DFT results

AlInSbAs (Pmm2, orthorhombic) was studied in DFT-PBE, where its unit cell volume equals 118.6 Å³ and its number of formula units Z equals 1. Cu3(SeO3)2Br2 (C2/m) was studied in r2SCAN+U+rVV10, where its cell volume (26 atoms) equals 418.3 Å³. PbPd5As (P4/mmm, tetragonal) was studied in r2SCAN+rVV10, where its cell volume (7 atoms) equals 116.4 Å³ and its volume per atom equals 16.63 Å³. Within r2SCAN+rVV10, Fe2Se3 (Pmmn, orthorhombic) is found to have a unit cell volume (Z = 2) of 237.3 Å³ and a volume per atom of 23.73 Å³. ZnSrBaGe (F-43m, cubic) was studied in DFT-r2SCAN, where its conventional cell volume equals 494.1 Å³, its number of formula units Z equals 4 and its volume per atom equals 30.88 Å³. Within MACE-MPA-0 (machine-learned potential), Ga2ZnO4 (Cmcm, orthorhombic) is found to have a volume of the conventional unit cell (28 atoms) of 276.7 Å³. Within SCAN, CrVTiN3 (P3m1, trigonal) (remark: doubtful) is found to have a cell volume (Z = 1) of 54.93 Å³. Sn3InLa6 (Pmm2, orthorhombic) was studied in vdW-DF-cx, where its volume of the unit cell equals 319.8 Å³ and its number of formula units Z equals 1. LuSc3La2O9 (P3m1, trigonal) was studied in DFT-HSE06, where its unit cell volume (15 atoms) equals 196.7 Å³ and its volume per atom equals 13.11 Å³. Within PBE+D3(BJ), TaBiTe4 (P-6m2, hexagonal) is found to have a unit cell volume of 169.6 Å³ and a number of atoms in the cell of 6. AlScCO (P-3m1, trigonal) was studied in DFT-r2SCAN, where its unit cell volume (Z = 2) equals 93.20 Å³. Within DFT-r2SCAN, CuPt-ordered GaInAs2 is found to have a volume of the unit cell (hexagonal axes) of 307.6 Å³ and a number of formula units Z of 3. SnPbO3 (R-3, rhombohedral) was studied in MS0, where its cell volume (hexagonal axes) equals 511.8 Å³ and its number of atoms in the cell equals 30. cadmoindite (In2CdS4) was studied in DFT-PBE, where its unit cell volume equals 1339 Å³ and its number of atoms in the cell equals 56. Within r2SCAN+rVV10, VSn2InHg4Rb8Te16 (P-42m, tetragonal) is found to have a volume of the conventional unit cell (32 atoms) of 1133 Å³ and a volume per atom of 35.42 Å³. Within DFT-HSE06, BaSbBiO6 (P312) is found to have a volume of the conventional unit cell of 148.8 Å³, a number of formula units Z of 1 and a volume per atom of 16.53 Å³. Within DFT-r2SCAN, ZnCd3Mg2S6 (C222, orthorhombic) is found to have a unit-cell volume (24 atoms) of 562.0 Å³. Sn2Ge2Sb5 (P-3m1) was studied in r2SCAN+rVV10, where its unit cell volume equals 2030 Å³ and its number of formula units Z equals 8. Sr2MgAs2 (Cmc21) was studied in MACE-MPA-0 (machine-learned potential), where its unit cell volume (20 atoms) equals 577.4 Å³. Within DFT-r2SCAN, La5Cu4As4O4Cl2 (I4/mmm) is found to have a unit cell volume (Z = 2) of 707.9 Å³ and a volume per atom of 18.63 Å³. Be4ZnO5 (I-4m2, tetragonal) was studied in DFT-r2SCAN, where its unit cell volume (Z = 2) equals 153.8 Å³ and its volume per atom equals 7.690 Å³. Within DFT-PBEsol, B2NP (R3m, rhombohedral) is found to have a volume of the unit cell (hexagonal axes, Z = 3) of 104.5 Å³. Within r2SCAN+rVV10, TiCu4As2P2 (R-3m) is found to have a unit cell volume (hexagonal axes) of 847.8 Å³, a number of formula units Z of 6 and a volume per atom of 15.70 Å³. Within DFT-HSE06, iseite (Mo3Mn2O8) is found to have a unit cell volume of 296.7 Å³ and a number of atoms in the cell of 26. La3BeScS7 (P63) was studied in DFT-HSE06, where its volume of the conventional unit cell (24 atoms) equals 551.8 Å³. Within r2SCAN+U, FeLiCs2F6 (P-3m1, trigonal) is found to have a conventional cell volume (10 atoms) of 172.3 Å³. Within r2SCAN+D4, rock-salt GeSe (Fm-3m, cubic) is found to have a unit cell volume (8 atoms) of 175.2 Å³. Within r2SCAN+rVV10, Bi2GaAlO6 (R3) is found to have a cell volume V (hexagonal axes) of 344.4 Å³ and a number of formula units Z of 3. Pd3S4 (Fd-3m) was studied in DFT-r2SCAN, where its unit-cell volume equals 1012 Å³ and its number of formula units Z equals 8. Within DFT-PBEsol, Cu3ScLuLa (I4/mmm, tetragonal) is found to have a unit-cell volume of 459.9 Å³ and a number of formula units Z of 4. In3As2Sb (P3m1) was studied in PBE+D3(BJ), where its unit cell volume (Z = 1) equals 184.0 Å³. Within DFT-HSE06, Ti4Cu3SrO12 (Im-3, cubic) is found to have a unit cell volume of 406.8 Å³ and a number of formula units Z of 2.